1. HfSiO4 [I41/amd], interstitial P, in the growth that favours it most: r2SCAN with HSE06 band edges (remark: further charges may be stable) formation energy at the VBM for charge state +4 -6.11 eV, formation energy at the VBM for charge state +3 -3.87 eV, formation energy at the VBM for charge state 0 7.78 eV, formation energy at the VBM for charge state -1 11.74 eV
2. BiSe2 [C2/m, No. 12], substitutional Br impurity at the Se site, Wyckoff 4i, x = 0.35, y = 0, z = 0.39, growth conditions giving the defect its lowest formation energy: r2SCAN+rVV10 with HSE06 band edges formation energy at the VBM for charge state +1 0.07 eV, formation energy at the VBM for charge state 0 1.09 eV
3. foordite (SnNb2O6), interstitial Sn, growth conditions giving the lowest defect formation energy: r2SCAN with HSE06 band edges (remark: further charges may be stable) formation energy at the VBM for charge state +4 -3.75 eV, formation energy at the VBM for charge state +3 -2.21 eV
4. Ti2Pt2SnSi [Pm], Ti vacancy, site 1b at 0.63 0.5 0.88, in the growth that favours it most: r2SCAN with HSE06 band edges formation energy at the VBM for charge state -4 4.94 eV
5. PbTi2O6 [C2/m], F on O's site, site 4i at 0.35 0 0.89, in equilibrium with the phases into which the crystal would decompose: r2SCAN with HSE06 band edges formation energy at the VBM for charge state +1 -1.61 eV, formation energy at the VBM for charge state 0 0.61 eV
6. chalcopyrite-type CuPN2, interstitial N, at the chemical potentials of the host's decomposition phases: r2SCAN with HSE06 band edges formation energy at the VBM for charge state -2 8.74 eV, formation energy at the VBM for charge state -3 11.82 eV
7. AgCd2AlO4 [I-42m, No. 121], vacant Al site, at the chemical potentials of the host's decomposition phases: r2SCAN with HSE06 band edges formation energy at the VBM for charge state 0 4.78 eV
8. Y3CuGeS7 [P6_3, No. 173], substitutional Mg impurity at the Y site, growth conditions giving the lowest defect formation energy: r2SCAN with HSE06 band edges (remark: further charges may be stable) formation energy at the VBM for charge state +1 1.69 eV, formation energy at the VBM for charge state 0 1.47 eV, formation energy at the VBM for charge state -1 2.10 eV
9. rhombohedral Al4C3, substitutional P impurity at the C site, Wyckoff 3a (0, 0, 0), at the chemical potential limit that most favors the defect: r2SCAN with HSE06 band edges formation energy at the VBM for charge state +1 -0.15 eV, formation energy at the VBM for charge state 0 1.93 eV
10. wurtzite AlN [P6_3mc, No. 186], substitutional As impurity at the Al site, growth conditions giving the lowest defect formation energy: r2SCAN with HSE06 band edges formation energy at the VBM for charge state +2 -2.06 eV, formation energy at the VBM for charge state +1 1.40 eV, formation energy at the VBM for charge state 0 4.52 eV, formation energy at the VBM for charge state -1 9.16 eV, formation energy at the VBM for charge state -2 13.82 eV, formation energy at the VBM for charge state -3 19.48 eV
11. InAl2Sb3 [Cc], Pm on In's site, in the growth that favours it most: r2SCAN+rVV10 with HSE06 band edges formation energy at the VBM for charge state 0 2.33 eV, formation energy at the VBM for charge state -1 3.99 eV, formation energy at the VBM for charge state -2 5.75 eV
12. Ca2AuSb [Fm-3m, No. 225], substitutional Ge impurity at the Sb site, growth conditions giving the lowest defect formation energy: r2SCAN+rVV10 with HSE06 band edges formation energy at the VBM for charge state 0 0.36 eV, formation energy at the VBM for charge state -1 0.36 eV
13. ordered Mg0.8Cd0.2S [I-4m2, No. 119], substitutional Li impurity at the Mg site, 4e site at (0, 0, 0.4), most favorable growth conditions for the defect: r2SCAN with HSE06 band edges formation energy at the VBM for charge state +1 0.97 eV, formation energy at the VBM for charge state 0 1.10 eV, formation energy at the VBM for charge state -1 2.14 eV
14. 2H delafossite AgCoO2, vacant O site, growth conditions giving the lowest defect formation energy: r2SCAN with HSE06 band edges (remark: further charges may be stable) formation energy at the VBM for charge state 0 2.43 eV
15. ordered ZnTe0.25Se0.75 [P-43m, No. 215], vacant Te site, growth conditions giving the lowest defect formation energy: r2SCAN+rVV10 with HSE06 band edges (remark: further charges may be stable) formation energy at the VBM for charge state +2 0.30 eV, formation energy at the VBM for charge state +1 1.70 eV, formation energy at the VBM for charge state 0 2.30 eV, formation energy at the VBM for charge state -1 4.27 eV, formation energy at the VBM for charge state -2 6.09 eV
16. Ruddlesden-Popper Sr2SnO4 [I4/mmm, No. 139], interstitial Sn, growth conditions giving the lowest defect formation energy: r2SCAN with HSE06 band edges (remark: further charges may be stable) formation energy at the VBM for charge state +4 -4.88 eV, formation energy at the VBM for charge state +3 -2.72 eV, formation energy at the VBM for charge state +2 -1.18 eV, formation energy at the VBM for charge state +1 2.74 eV, formation energy at the VBM for charge state 0 6.66 eV
17. ordered CaGe0.5Si0.5N2 [I-4, No. 82], substitutional La impurity at the Ca site, 2a site (0, 0, 0), in equilibrium with the host's decomposition products: r2SCAN with HSE06 band edges (remark: further charges may be stable) formation energy at the VBM for charge state +1 -1.75 eV, formation energy at the VBM for charge state -1 6.02 eV, formation energy at the VBM for charge state -2 10.59 eV, formation energy at the VBM for charge state -3 14.53 eV
18. Sr2BiV3O11 [P-1], F on O's site, site 2i at 0.08 0.26 0.97, in the growth that favours it most: r2SCAN with HSE06 band edges formation energy at the VBM for charge state +1 -1.76 eV, formation energy at the VBM for charge state 0 1.12 eV
19. Rb2PdF6 [Fm-3m, No. 225], substitutional S impurity at the F site, growth conditions giving the lowest defect formation energy: r2SCAN with HSE06 band edges formation energy at the VBM for charge state +1 -0.04 eV, formation energy at the VBM for charge state 0 2.18 eV, formation energy at the VBM for charge state -1 6.33 eV
20. Tm4O4(BO3)Cl [P2_1/c, No. 14], substitutional Eu impurity at the Tm site, 4e site at (0.32, 0.61, 0.78), most favorable growth conditions for the defect: r2SCAN with HSE06 band edges formation energy at the VBM for charge state +2 0.35 eV, formation energy at the VBM for charge state +1 -0.54 eV, formation energy at the VBM for charge state 0 0.13 eV, formation energy at the VBM for charge state -1 3.74 eV, formation energy at the VBM for charge state -2 9.90 eV
21. changchengite (BiIrS), vacant Ir site, growth conditions giving the lowest defect formation energy: r2SCAN with HSE06 band edges formation energy at the VBM for charge state -3 4.22 eV
22. ScAl7N8 [Cm], Al on Sc's site, in the growth that favours it most: r2SCAN with HSE06 band edges (remark: further charges may be stable; Its formation energy is below zero at every Fermi level, so either the crystal takes up this defect in bulk, or a competing phase that would limit it isn't listed) formation energy at the VBM for charge state 0 -1.50 eV, formation energy at the VBM for charge state -1 4.14 eV, formation energy at the VBM for charge state -2 10.19 eV
23. SrSnS3 [Pnma, No. 62], vacant Sn site, growth conditions giving the lowest defect formation energy: r2SCAN with HSE06 band edges formation energy at the VBM for charge state +4 0.77 eV, formation energy at the VBM for charge state +3 0.03 eV, formation energy at the VBM for charge state +2 0.18 eV, formation energy at the VBM for charge state 0 1.86 eV, formation energy at the VBM for charge state -1 3.32 eV, formation energy at the VBM for charge state -2 4.47 eV
24. ordered Ga0.875Al0.125As [F-43m, No. 216], substitutional Mg impurity at the Ga site, 24g (0.0, 0.25, 0.25), in the defect's most favourable growth limit: r2SCAN with HSE06 band edges formation energy at the VBM for charge state 0 1.07 eV, formation energy at the VBM for charge state -1 1.11 eV